Calculated properties

Within r²SCAN+U, triclinic CuMn2CrO6 (space group P1, triclinic) is found to have a hull distance of 34 meV per atom and a volumetric mass density of 5.40 g/cm3.
orthorhombic CuTa2O6 (copper(II) tantalate) (space group Imm2, orthorhombic) was studied in r2SCAN meta-GGA, where its hull distance equals 69 meV per atom, its atomization energy per atom equals 6.60 eV/atom, its volumetric mass density equals 7.97 g/cm3 and its formation energy E_f calculated with spin–orbit coupling (SOC) equals -2.502 eV/atom.
Within r²SCAN+rVV10, Rb4RhGeCl12 (space group P4/mmm) is found to have a hull distance of 0.0 meV per atom, an atomization energy per atom of 3.23 eV/atom and a volumetric mass density of 3.32 g/cm3.
Within r²SCAN+U, tetragonal LiNiGaF6 (space group P42nm, tetragonal) is found to have a hull distance of 0.0 meV per atom and a volumetric mass density of 4.35 g/cm3.
tetragonal K3CdCl5 (space group I4/mcm, tetragonal) was studied in r²SCAN+rVV10, where its hull distance equals 61 meV per atom, its atomization energy per atom equals 3.16 eV/atom and its volumetric mass density equals 2.70 g/cm3.
cubic Tl2AgInF6 (space group Fm-3m, cubic) was studied in r2SCAN meta-GGA, where its hull distance equals 15 meV per atom, its atomization energy per atom equals 3.62 eV/atom, its volumetric mass density equals 7.05 g/cm3 and its formation energy E_f calculated with spin–orbit coupling (SOC) equals -2.106 eV/atom.
Within r²SCAN+U, monoclinic KCu2Mg2V3O12 (space group C2/c, monoclinic) is found to have a hull distance of 13 meV per atom and a volumetric mass density of 3.78 g/cm3.
orthorhombic BaAs2Te4 (space group Fdd2, orthorhombic) was studied in r²SCAN+rVV10, where its hull distance equals 87 meV per atom, its atomization energy per atom equals 3.16 eV/atom, its volumetric mass density equals 5.70 g/cm3 and its formation energy E_f calculated with spin–orbit coupling (SOC) equals -0.532 eV/atom.